At the r2SCAN+rVV10 level, BaSrCuGa (R3m) shows a total magnetic moment per atom of 0.08 μ_B/atom. At the DFT-HSE06 level, monoclinic AgIBr₄ (C2/c, #15) shows a formation energy of -0.19 eV atom⁻¹. According to r2SCAN+rVV10, orthorhombic InAsSe (Pnma, #62) has a bulk modulus K of 31 GPa. At the DFT-r2SCAN level, Al2Te4O11 (P21/c) shows a bulk modulus K of 64 GPa. At the DFT-r2SCAN level, Sc6Sb2TeSe3 (C2/m) shows a ratio of absorption cross-section to particle volume for a small sphere suspended in water at wavelengths of 400 to 700 nm of 17 μm²/μm³ and a ratio of absorption cross-section to particle volume for a small sphere suspended in water at wavelengths of 700 to 1350 nm of 13 μm²/μm³. At the r2SCAN with HSE06 band edges level, a Mn-for-La substitution (MnLa) in monoclinic Ba₂LaAg₅S₆ (C2/m, #12) shows a zero-phonon line for electron capture in charge state 0 of 1.86 eV. According to DFT-r2SCAN, orthorhombic AuP (Imma, #74) (600 K) has a 50% thermal conductivity accumulation frequency at 100 nm grain size of 67 cm⁻¹ and a 90% thermal conductivity accumulation frequency at 100 nm grain size of 223 cm⁻¹. According to r2SCAN+rVV10, triclinic C₁₄H₂₆AuF₆N₁₀Ni₂O₄P (P-1, #2) has a bulk modulus K of 17 GPa. According to DFT-r2SCAN, orthorhombic CoRuAlSi (Pmmm, #47) has an interband imaginary permittivity ε″ at 3 eV of 14 and an interband imaginary permittivity ε″ at 5 eV of 6.4. According to HSE06 + SOC, holes in orthorhombic CdBeTe₂ (Pmn2₁, #31) has a maximum power factor divided by relaxation time at 300 K with a Seebeck coefficient magnitude of at least 100 μV/K of 4.4 ×10¹⁰ W/(m K² s). According to DFT-PBEsol, CuAu-ordered GaP₀.₅As₀.₅ ((001) in-plane biaxial strain of -2%) (remark: doubtful) has an isotropically averaged refractive index n(λ → ∞) of 3.459. At the DFT-HSE06 level, the (001) surface of Ag2FeSnS4 (I-42m) (ending in half a plane of Ag over 2 S, pattern: 1 of 2 that end so, from the bulk band edges) shows a surface ionization potential of 5.72 eV. According to r2SCAN+rVV10, α-PbSnF₄ has a formation energy of -2.53 eV atom⁻¹. At the DFT-r2SCAN level, the (10-10) facet of trigonal ScHfBi₂ (P-3m1, #164) (remark: on (10−10), N next to Hf and Sc, H to Hf) shows a dissociation barrier of adsorbed NH₃ (r2SCAN) of 0.93 eV, an ETS for NH₃ dissociation in r2SCAN of -0.28 eV and a dissociative chemisorption energy of NH₃ with fragments on neighbouring sites at the r²SCAN level of -1.35 eV. According to DFT-HSE06, tetragonal CrMoO₄ (I4₁md, #109) has a calculated band gap of 1.61 eV. According to DFT-r2SCAN, BaHf2CuAs4 (Cmcm) has a mean interband ε″ (800–2500 nm) of 13.